Calculated properties

Task: estimate the r²SCAN result for Rh$_{3}$S$_{8}$ (R-3, #148).
Answer: imaginary part of the interband dielectric function at 0.5 eV 8.5, imaginary part of the interband dielectric function at 0.75 eV 5.6, imaginary part of the interband dielectric function at 1 eV 4.1, imaginary part of the interband dielectric function at 1.25 eV 4.5, imaginary part of the interband dielectric function at 1.5 eV 6.7 and imaginary part of the interband dielectric function at 2 eV 18